Formula & Space group & Case & Functional & Remark & Result \\
\hline
Cu6Br5Cl & P3m1 & - & r2SCAN+rVV10 & - & energy above the convex hull 51 meV atom⁻¹; E_coh 3.14 eV/atom; volumetric mass density 5.35 g/cm³ \\
monoclinic TiSe3 & P21/m & - & HSE06 with spin–orbit coupling & - & intrinsic conductivity normalised by the relaxation time τ at 300 K 0.00050 ×10¹⁸ per Ω m s; intrinsic conductivity normalised by the relaxation time τ at 600 K 0.13 ×10¹⁸ per Ω m s \\
monoclinic La2Cu2O5 & C2/c & - & r2SCAN+U & - & E_form -2.44 eV/atom \\
Sr3Cu4O8 & Ibam & - & r2SCAN+U & - & largest site-resolved magnetic moment 0.64 μ_B; magnetization 0.00 T; energy of the lowest non-ferromagnetic order relative to the ferromagnetic state -13 meV per magnetic atom \\
MgTe & F-43m & Li on Mg's site & r2SCAN+rVV10 with HSE06 band edges & further charges may be stable & zero-phonon line (ZPL) for electron capture at q = 0 2.43 eV; Franck–Condon shift for electron capture at charge 0 0.58 eV; average vibrational quantum for electron capture by a centre of charge 0 25 meV; HR factor S, lower limit (e⁻ capture, charge state 0) 23.4; classical electron capture barrier for charge state 0 1.48 eV; peak emission energy Eem for electron capture at charge 0 (if radiative) 1.85 eV \\
BaCaSi & P-62m & - & DFT (r2SCAN) & - & orbital-resolved DOS at EF for Ba 5d (eV⁻¹ per Ba atom) 0.011; orbital-resolved DOS at EF for Ca 3d (eV⁻¹ per Ca atom) 0.007; orbital-resolved DOS at EF for Si 3p (eV⁻¹ per Si atom) 0.020 \\
orthorhombic ScPtAg & Cmcm & - & DFT (r2SCAN) & - & stiffness coefficient c44 23.3 GPa; stiffness coefficient c55 65.4 GPa; stiffness coefficient c66 64.2 GPa \\
orthorhombic AgCuS & Cmcm & - & DFT (r2SCAN) & - & Ag RMS displacement per axis at 298 K 0.195 angstrom; Cu RMS displacement per axis at 298 K 0.145 angstrom; S RMS displacement per axis at 298 K 0.129 angstrom \\
CrCoB & Fmmm & - & PBEsol+SOC & - & mean density of states in a window of roughly ±0.2 eV centred on EF 0.860 states/eV per atom; highest spin moment of any atom 0.767 μ_B; largest single-atom μ_orb (magnitude) 0.035 μ_B \\
Ni15ZnSn4 & P4/mmm & - & DFT (r2SCAN) & - & number of electrons in occupied 3d states per Ni atom 8.9; centre of gravity of the occupied Ni 3d states with respect to the Fermi energy -1.78 eV; number of electrons in occupied 3d states per Zn atom 10; centre of gravity of the occupied Zn 3d states with respect to the Fermi energy -7.18 eV; number of electrons in occupied 5s states per Sn atom 1.5; centre of gravity of the occupied Sn 5s states with respect to the Fermi energy -8.52 eV \\
hexagonal Y2RuIn3 & P63/mmc & - & DFT (r2SCAN) & - & ε2 at 0.5 eV excluding the intraband (Drude) term 29; ε2 at 0.75 eV excluding the intraband (Drude) term 36; ε2 at 1 eV excluding the intraband (Drude) term 42; ε2 at 1.25 eV excluding the intraband (Drude) term 26; ε2 at 1.5 eV excluding the intraband (Drude) term 27; ε2 at 2 eV excluding the intraband (Drude) term 19 \\
CoZn4 & I4/m & - & DFT (r2SCAN) & - & E_form -0.03 eV/atom \\
trigonal NaAgTcF6 & P-31c & - & DFT (r2SCAN) & - & E(VB) − E(VB−1) in the spin channel of the valence-band maximum 0.00 eV \\
tetragonal Pd9PtAu2 & P4/mmm & - & DFT (r2SCAN) & - & log-log slope of magnetic moment versus volume 2.52; incompressibility K 183 GPa \\
trigonal SrCa2O3 & P-3m1 & neutral vacant oxygen site & DFT (r2SCAN) & - & net magnetic moment of the vacancy supercell relative to the pristine supercell 0.00 μ_B \\
PbSnCl4 & P21/c & - & r2SCAN shifted to the HSE06 gap with spin–orbit coupling & - & calculated energy difference ΔE (absorption onset minus band gap) 0.28 eV; threshold energy for direct absorption of 10 per micrometer 3.50 eV; coefficient of direct absorption for 589 nm light 0.00 per μm; photovoltaic efficiency limit of a 0.5 μm film from direct optical transitions 6.9 % \\
tetragonal Nb3MoMn2 & P4/mmm & - & DFT (r2SCAN) & - & principal EFG component Vzz at the Mo site 4.46 ×10²¹ V/m²; electric field gradient asymmetry η at the molybdenum nucleus 0.00; size of the Mo NMR quadrupolar coupling CQ 2.37 MHz; highest NQR transition frequency for Mo 0.712 MHz; principal EFG component Vzz at the Mn site -1.23 ×10²¹ V/m²; electric field gradient asymmetry η at the manganese nucleus 0.00 \\
monoclinic Tl3LaEr2Te6 & C2/m & - & r2SCAN+rVV10 & 4f levels left out & energy above the convex hull 5 meV atom⁻¹; volumetric mass density 7.38 g/cm³; formation energy E_f calculated with spin–orbit coupling (SOC) -1.209 eV/atom \\
orthorhombic Ti2NbPt3 & Imma & - & DFT (r2SCAN) & - & total spin mag. moment incl. SO coupling 1.10 μB per formula unit \\
amorphous silicon aluminum oxynitride (Al/(Si+Al) = 0.07, N/(N+O) = 0.37) & - & - & r2SCAN with HSE06's shift & a learned potential made the glass & calculated Tauc gap 5.189 eV; optical constant n at 633 nm 1.661 \\
ZnGeO3 & C2/c & - & DFT (r2SCAN) & - & E_form -1.74 eV/atom \\
triclinic Ti2ON2 & P1 & - & DFT (r2SCAN) & - & K0 228 GPa \\
tetragonal Sc3Ni2Ga & P4/mmm & - & DFT (r2SCAN) & - & a-axis plasma energy 5.3 eV; ħω_p,c 4.0 eV \\
cubic MnCo & Pm-3m & (110) slab, MnCo termination above MnCo & DFT (r2SCAN) & - & surface relaxation Δz of the outer Mn atoms (relative to the slab center, outward positive) -0.05 angstrom; surface relaxation Δz of the outer Co atoms (relative to the slab center, outward positive) 0.07 angstrom \\